1. NO<sub>3</sub>Sr<sub>2</sub>Ta (Cmcm), -1.2% biaxial strain parallel to (010): r²SCAN cell volume per atom 14.5 Å³/atom
2. RuSi<sub>3</sub>W<sub>2</sub> (P2<sub>1</sub>): r²SCAN cell volume per atom 13.9 Å³/atom
3. BiITe<sub>3</sub>V<sub>2</sub> (P3m1): r2SCAN+D4 cell volume per atom 29.6 Å³/atom
4. InAu (Pm-3m): PET-OMAD-S (machine-learned potential) cell volume per atom 20.1 Å³/atom
5. P<sub>2</sub>PdSr<sub>2</sub> (C2/m): r²SCAN cell volume per atom 23.8 Å³/atom
6. BaCdSr<sub>2</sub>Te<sub>4</sub> (Cmmm): PET-OMat-S (machine-learned potential) cell volume per atom 37.2 Å³/atom
7. La2SnSe (P4/mmm): r2SCAN+rVV10 cell volume per atom 32.0 Å³/atom
8. Cs3SbBr6 (P42/m): r2SCAN+rVV10 cell volume per atom 37.8 Å³/atom